Simulation summary

| Crystal | Symmetry | System | Method | Remark | Result |
|---|---|---|---|---|---|
| La<sub>2</sub>CdPbO<sub>4</sub>Br<sub>2</sub> | Amm2 | - | MACE-MPA-0 (machine-learned potential) | - | formation energy per atom -2.32 eV/atom |
| Ba<sub>2</sub>GaGeN | P2<sub>1</sub>/m | - | r2SCAN+rVV10 | - | energy above the ground-state hull 0.0 meV atom⁻¹; E<sub>coh</sub> per atom 4.06 eV/atom; density ρ 5.39 g/cc |
| AsP<sub>3</sub>Se<sub>6</sub> | Cm | - | rev-vdW-DF2 | - | volume per atom 22.6 Å³/atom |
| zinc-blende InP | F-43m | Be on In's site next to Cd on In's site | HSE | the host may rearrange around Be_In–Cd_In(0) | metastable (0/−) defect level above the top of the valence band 0.48 eV; metastable (0/−) defect level below the bottom of the conduction band 0.88 eV |
| Rb2GeClBr3 | Immm | - | HSE | - | volume per atom 35.9 Å³/atom |
| AgBiP<sub>2</sub>S<sub>6</sub> | P-1 | - | a photodiode's simulation (drift-diffusion, with HSE06's gap and AMSET on r2SCAN's bands) | - | PD bandwidth 0.70 GHz; bandwidth-efficiency product 0.70 GHz; saturation photocurrent density 69.9 A/cm²; quantum efficiency under 355 nm illumination 100 % |
| Ti<sub>0.8</sub>Nd<sub>0.2</sub>O<sub>1.9</sub>/GaN gate stack | - | - | dielectric-dependent PBE0 | a learned potential made the glass; 4f levels left out | theoretical energy gap of the insulator 4.770 eV |
| MoPt2-type WPt<sub>2</sub> | - | at 8 gigapascals | v2-sregTM | - | DOS near E<sub>F</sub> (about ±0.2 eV) 0.543 states/eV per atom; average electron speed at the Fermi level 5.736 10⁵ m/s |